First-principles data

With DD-RSH-CAM, we obtain for La at the Zn position in zinc-blende ZnSe a (1+/0) charge transition level above the VBM of 3.04 eV and a (1+/0) charge transition level below the CBM of 0.02 eV.